Computed values

| compound | space group | theory | maximum acousto-optical figure of merit n⁶p²/(ρv³) for longitudinal sound waves [10⁻¹⁵ s³/kg] | largest Brillouin scattering figure of merit n⁷p²/ρv [10⁻⁹ m² s/kg] | mean refractive index change per unit pressure [10⁻³ per GPa] | stress-optical constant C_max [per TPa] |
|---|---|---|---|---|---|---|
| bismuth indium sulfide BiIn3S6 | P2_1/m | r²SCAN+rVV10 | 645.80 | 3763.6 | 70.75 | 58.53 |